Calculated properties

r²SCAN+rVV10 with HSE06 band edges run on rhombohedral BiI3, bismuth vacancy, in equilibrium with the host's decomposition products finished: ΔHf (EF = E_VBM + Eg/2) = 2.53 eV
r²SCAN+rVV10 with HSE06 band edges run on BaLaAuSeS2 (space group Cmcm), sulfur vacancy, in the growth regime where the defect forms most readily (remark: further charges may be stable) finished: ΔHf (EF = E_VBM + Eg/2) = 2.23 eV
r²SCAN with HSE06 band edges run on La4Si2O7Se3 (space group I4_1/amd), selenium vacancy, Wyckoff position 4a at (0, 0.75, 0.12), chemical potentials most favourable to the defect (remark: further charges may be stable) finished: ΔHf (EF = E_VBM + Eg/2) = 1.13 eV
r²SCAN+rVV10 with HSE06 band edges run on Cs2RbGe2Br7 (space group C2/m), iron-on-germanium substitution, in equilibrium with the host's decomposition products finished: ΔHf (EF = E_VBM + Eg/2) = 0.14 eV
r²SCAN with HSE06 band edges run on Tb3Cu3Sb4 (space group I-43d), antimony interstitial, in the growth regime where the defect forms most readily (remark: further charges may be stable) finished: ΔHf (EF = E_VBM + Eg/2) = 3.35 eV
r²SCAN with HSE06 band edges run on Bi3InMo2O12 (space group C2/c), interstitial hydrogen, in the growth regime where the defect forms most readily finished: ΔHf (EF = E_VBM + Eg/2) = 0.19 eV
r²SCAN+rVV10 with HSE06 band edges run on Sr2AlGeP (space group P2_1/m), silicon-on-aluminum substitution, in the growth regime where the defect forms most readily finished: ΔHf (EF = E_VBM + Eg/2) = 0.52 eV
r²SCAN with HSE06 band edges run on Cu2MgSiTeSe3 (space group Cm), lithium-on-magnesium substitution, in the growth regime where the defect forms most readily finished: ΔHf (EF = E_VBM + Eg/2) = -0.34 eV